Calculations on NbFe2 in Fd-3m with PBEsol+DMFT yield a largest paramagnetic-state d-shell local moment at long times of 0.582 Bohr magnetons and a largest instantaneous d-electron local moment of 1.891 Bohr magnetons.
With r²SCAN+rVV10 with HSE06 band edges, we obtain for a F-43m ZnS(110)/Cmc2₁ Si₂N₂O(110) junction a valence band step from Si₂N₂O to ZnS of 0.26 eV and a conduction band step from Si₂N₂O to ZnS of -2.98 eV.
Calculations on AlW₄Mo₅ in P4/mmm with PET-OMAD-S (machine-learned potential) yield a V/N of 15 Å3/atom.
With WC, we obtain for CaCuO2 in P4/mmm (-0.8% biaxial strain in the (110) plane) an electronic density of states near the Fermi level (within about 0.2 eV) of 0.176 states/eV per atom, a Fermi-surface average of vF of 6.675 10⁵ m/s, an energy difference ΔE with respect to the unstrained lattice of 1.320 meV/atom and a mean in-plane stress σ∥ (positive = tensile) of -2.338 GPa.
Calculations on Zr₂Ti₄C₃As₃ in C2/c with r²SCAN yield a principal component of the electric field gradient at the zirconium site of -2.75 ×10²¹ V/m², an asymmetry parameter of the electric field gradient at Zr of 0.19, a Zr quadrupolar coupling magnitude of 11.7 MHz and a maximum zirconium nuclear quadrupole resonance (NQR) frequency of 3.49 MHz.
Calculations on HfSnO4 in Cmmm with MPB, on r²SCAN with the gap of HSE06 yield a smallest centre-to-centre separation of a waveguide pair at λ = 532 nm of 926 nm.
Calculations on an I-42d ZnSnP₂(100)/I-42d ZnSnAs₂(100) junction, fit 2 with r²SCAN+rVV10 (remark: not checked against measurements) yield a valence band step from ZnSnAs₂ to ZnSnP₂ of -0.34 eV and a conduction band step from ZnSnAs₂ to ZnSnP₂ of 0.67 eV.
With r²SCAN+rVV10, we obtain for KLiThSe₃ in Cmcm (300 K) a phonon frequency below which 50% of the heat is carried for a grain size of 100 nm of 46 cm-1 and a phonon frequency below which 90% of the heat is carried for a grain size of 100 nm of 148 cm-1.
Calculations on the (110) surface of LuPb2 in I4/mmm (10.9 Å film) with r²SCAN yield an average nearest-neighbor distance of 3.253 Å, a geometric slab thickness excluding atomic radii of 8.470 Å and a minimum interatomic distance of 3.218 Å.
Calculations on Bi₄V₂O₁₁ in P2₁/c with r²SCAN yield a valence-band separation Ev1 − Ev2 of 0.00 eV.
With r²SCAN+rVV10 with HSE06 band edges, we obtain for the Sb_Se defect in Nb₂Se₉ in P-1 (most favourable growth environment for this defect, position 2i, (x, y, z) = (0.08, 0.84, 0.17)) (remark: further charges may be stable) a formation energy in the 0 charge state with the Fermi level at the valence band maximum of 1.73 eV and a formation energy in the -1 charge state with the Fermi level at the valence band maximum of 2.38 eV.
Calculations on Fe₂Co₁₃ in P-1 with r²SCAN yield a D_calc of 8.87 g/cc, a formation energy ΔEcp relative to the most competing phases of 54 meV/atom, a cohesion energy of 4.72 eV per atom and a total DOS at the Fermi energy of 0.66 per eV per atom.
Calculations on the (0 0 1) facet of NbFeP in Pnma (Fe termination above P) with r²SCAN yield an outward relaxation of surface Fe atoms relative to the slab center of -0.26 Å.
With r²SCAN+D3(BJ), we obtain for InSb in Cmcm (+1.2% isotropic strain within the (010) plane) an electronic density of states near the Fermi level (within about 0.4 eV) of 0.387 states/eV per atom.
Calculations on Ac₂MgMnO₆ in Fm-3m with r²SCAN+U yield a net magnetic moment μ of 0.0 μB per atom.
With MACE-MPA-0 (machine-learned potential), we obtain for TaHfV₂N₄ in Pmm2 a lowest zone-centre optic mode frequency (negative when imaginary) of 109.8 cm-1.
With r²SCAN, we obtain for Sr₁₁Ge₄N₆ in P4/nbm an occupation n_4s per Ge atom of 1.6, a Ge 4s-band center vs. VBM (occupied states) of -7.28 eV, an occupation n_4p per Ge atom of 3.2, a Ge 4p-band center vs. VBM (occupied states) of -1.50 eV, an occupation n_2p per N atom of 4.6 and a N 2p-band center vs. VBM (occupied states) of -2.38 eV.
Calculations on C₁₀H₁₃ClN₄O₃ in P-1 with r²SCAN+rVV10 yield an electron effective mass at 15° from [110] of 2.3 m0, an electron m* at 3° relative to the a–b plane normal of 11 m0 and an electron effective mass at 21° from [1−10] of 16 m0.
With PBEsol, we obtain for Ga₂PbTe₄ in C2/m a ΘD (elastic) of 144.6 K.
Calculations on FePO₄ in C222₁ with r²SCAN+U yield a distance to the convex hull of 27 meV/atom and a D_calc of 2.70 g/cc. Measurements on FePO4 (phase not stated) find a density of 3.04 g/cm³.
Calculations on (O₂)SnF₅ in C2 with r²SCAN+rVV10 and HSE06 yield a stiffness coefficient c46 of -0.1 GPa.
With r²SCAN+rVV10, we obtain for Fm-3m YB12(110) on Pnma YCrO3(100) a shortest interatomic distance across the interface of 1.44 Å and a potential step due to the interface dipole of 1.80 eV.
Calculations on the (0 1 0) facet of Nb₂B₃ in Cmcm (Nb termination above B) with r²SCAN yield a γ_surf of 3.1 J/m2.
With r²SCAN+rVV10 with HSE06 band edges, we obtain for the Se_Br defect in Nb₃SBr₇ in P3m1 (3d (0.83, 0.17, 0.73), growth limit minimizing the defect's ΔHf) a defect formation energy with EF halfway between the VBM and CBM of 0.50 eV.